We ran DFT (r2SCAN) on Sn3In2S7 [P21/m] and found that its mean atomic volume is 23.2 Å³/atom.